TaSe2Cl2 in C2/m was studied in r²SCAN+rVV10, where its net spin moment equals 0.0 Bohr magnetons per atom.
Within r²SCAN+rVV10, KSiHS in C2/m is found to have a net spin moment of 0.0 Bohr magnetons per atom.